{"compound": "corundum (Al2O3)", "system": "complex formed by interstitial H and interstitial O", "method": "HSE06", "remark": "the host may rearrange around H_i–O_i(+3); the host may rearrange around O_i(+2)", "pair binding energy ((H_{i}-O_{i})^3+ formed from H_{i}^+ + O_{i}^2+, isolated defects minus complex) [eV]": -0.20}
{"compound": "a-La0.8Si0.2O1.37N0.15/4H-SiC insulator-semiconductor interface", "method": "r2SCAN with hybrid band edges", "remark": "a learned potential made the glass", "hole barrier height [eV]": 0.768}
{"compound": "ZnSr2Te2F2", "space_group": "P-4m2", "system": "free holes", "method": "r2SCAN with spin–orbit coupling", "S (300 K, doping 1e+18 cm⁻³) [μV K⁻¹]": 520, "S (300 K, doping 1e+19 cm⁻³) [μV K⁻¹]": 324, "S (300 K, doping 1e+20 cm⁻³) [μV K⁻¹]": 149, "S (300 K, doping 1e+21 cm⁻³) [μV K⁻¹]": 104}
{"compound": "SnGaCuSe4", "space_group": "I-4", "method": "r2SCAN", "n (E ⊥ c)": 3.016, "n (E ∥ c)": 3.062}
{"compound": "TiPt9In2", "space_group": "P4/mmm", "method": "r2SCAN", "density of states at the Fermi level [per eV per atom]": 0.58}
{"compound": "ZnNaCsTe2", "space_group": "C2/c", "method": "r2SCAN with spin–orbit coupling", "spin splitting ΔEVB [meV]": 0.00, "valence-band linear Rashba/Dresselhaus spin-splitting coefficient [eV Å]": 0.00, "CB spin splitting [meV]": 0.00, "linear spin-splitting coefficient of the conduction band [eV Å]": 0.00}
{"compound": "Li3Fe3O8", "space_group": "C2/m", "method": "r2SCAN+U", "b-axis hole effective mass [m₀]": 1.2, "effective hole mass along a direction 13° from the a axis [m₀]": 1.9, "hole effective mass at 13° from the normal to the ab plane [m₀]": 5.5}
{"compound": "C5H9ClN6O2", "space_group": "P21", "method": "r2SCAN+rVV10 shifted to the HSE06 gap", "direct absorption edge (α = 1 μm⁻¹) [eV]": 3.85, "calculated energy difference ΔE (absorption onset minus band gap) [eV]": 0.07, "direct absorption edge (α = 10 μm⁻¹) [eV]": 3.86, "absorption coefficient at 589 nm from direct transitions [per μm]": 0.00, "theoretical maximum power conversion efficiency of a 0.5 μm thick solar cell from direct absorption [%]": 0.2}
{"compound": "AsPS3", "space_group": "Ima2", "method": "HSE06", "calculated direct gap Eg^dir [eV]": 2.44, "calculated E_gap with SO coupling [eV]": 2.40}
{"compound": "Ca2Bi2O7", "space_group": "Imma", "method": "r2SCAN", "shear elastic modulus [GPa]": 69, "elastic modulus (E) [GPa]": 174}
{"compound": "Ni3AsS", "space_group": "Pmc21", "method": "r2SCAN", "bare intraband plasma frequency ħω_p [eV]": 3.17, "minimum unscreened plasma energy over polarizations [eV]": 2.47, "lowest plasmon energy [eV]": 20.68, "plasmonic quality factor −ε1/ε2 at 633 nm": 0.21, "total solar absorptance of an opaque surface [%]": 42, "daylight transmission at 10 nm thickness [%]": 28}
{"compound": "ZnAuAgGeTe4", "space_group": "I-4", "system": "at the lattice parameters of AgAuCdGeTe4", "method": "r2SCAN", "lowest optical-branch frequency at the BZ center (negative for an imaginary mode) [cm^-1]": 23.48}
{"compound": "Ba2Ag3In4Sn", "space_group": "P-4m2", "method": "r2SCAN", "mean atomic volume [Å³/atom]": 28}
{"compound": "AsPO4", "space_group": "Pnma", "system": "at 300 kelvin", "method": "r2SCAN+rVV10", "phonon frequency below which 50% of the heat is carried [cm^-1]": 66, "phonon frequency below which 90% of the heat is carried [cm^-1]": 234}
{"compound": "Ca5AuZn4", "space_group": "P4/mmm", "method": "r2SCAN", "bandwidth of hyperbolic dispersion [eV]": 0.00, "average interband ε₂ between 800 and 2500 nm": 13}
{"compound": "FeLiO3", "space_group": "P1", "system": "substitutional Co on the Fe site (site 2 of 2), sublattice concentration 1/6", "method": "r2SCAN+rVV10", "remark": "not the ground state", "total magnetic moment per cell [μB]": 17, "largest single-site spin moment (m_max) [μB]": 2.331}